r²SCAN+rVV10 run on LaBiOS2 [No. 11] finished: volume of the conventional unit cell = 228.7 Å³, number of formula units Z = 2
r²SCAN run on K3SbS4 [I-43m] finished: volume of the conventional unit cell (16 atoms) = 465.1 Å³, volume per atom = 29.07 Å³
vdW-DF-cx run on Heusler VRu2Si (remark: not the ground state) finished: volume of the conventional unit cell (Z = 4) = 206.2 Å³
r²SCAN run on Sr2Cu2O5 [P4/mmm] finished: volume of the conventional unit cell (Z = 1) = 111.2 Å³